Computed values

Within r²SCAN+U+rVV10, caesium chromium tribromide (CsCrBr3) (#127) is found to have a unit cell volume (Z = 2) of 303.4 Å³.
Bi3Ge4SbTe10 (#6) was studied in MACE-MPA-0 (machine-learned potential), where its volume of the conventional unit cell equals 601.1 Å³ and its number of atoms in the cell equals 18.
Within MACE-MPA-0 (machine-learned potential), Cl6CsTaTl (#156) (remark: doubtful: it relaxed to a cell whose proportions differ from the given one's by over 8%) is found to have a unit cell volume of 300.6 Å³ and a number of atoms in the cell of 9.
cubic ScPb2TaO6 (Fm-3m) was studied in MACE-MPA-0 (machine-learned potential), where its unit cell volume equals 554.3 Å³, its number of formula units Z equals 4 and its volume per atom equals 13.86 Å³.
Within DFT-PBE, AlBe4Cu (#216) is found to have a conventional cell volume (24 atoms) of 230.7 Å³.
Al2GaN6Sc3 (#8) was studied in DFT-PBEsol, where its volume of the unit cell (24 atoms) equals 298.5 Å³.
Within DFT-r2SCAN, O6RuSr2Ti (#225) is found to have a unit cell volume of 480.2 Å³ and a number of atoms in the cell of 40.
Within DFT-PBEsol, GeO4Si (#14) is found to have a volume of the unit cell of 105.5 Å³ and a number of formula units Z of 2.
Within DFT-r2SCAN, Sr2LaScO5 (P4/mmm) is found to have a unit cell volume of 281.7 Å³, a number of atoms in the cell of 18 and a volume per atom of 15.65 Å³.
Within r²SCAN+rVV10, FeMgMnS3 (#1) is found to have a conventional cell volume of 1195 Å³, a number of atoms in the cell of 72 and a volume per atom of 16.60 Å³.
Within r²SCAN+rVV10, C24H14 (P21/c) is found to have a cell volume of 692.4 Å³, a number of formula units Z of 2 and a volume per atom of 9.110 Å³.
RhB2 (Pmmn) was studied in DFT-PBEsol, where its volume of the conventional unit cell equals 54.41 Å³ and its number of formula units Z equals 2.
Within DFT-PBEsol, HfO8TiZr2 (#121) is found to have a volume of the unit cell of 259.9 Å³, a number of formula units Z of 2 and a volume per atom of 10.83 Å³.
Hg2SeTe (#115) was studied in DFT-PBE, where its conventional cell volume equals 135.2 Å³, its number of formula units Z equals 1 and its volume per atom equals 33.80 Å³.
Within DFT-PBEsol, BiSbSe3 (P21/m) is found to have a volume of the conventional unit cell (10 atoms) of 292.9 Å³.
Si5Ge2Sn3 (Imm2) was studied in N12, where its volume of the unit cell equals 481.7 Å³ and its number of formula units Z equals 2.